First-principles data

Ba₂MgO₃ (C2/c), (010) facet by band alignment in G0W0 (on r²SCAN's bands) => surface G₀W₀ ionization energy (IE) of the lowest-energy facet 4.42 eV, E_vac − E_CBM (G_0W_0) -1.33 eV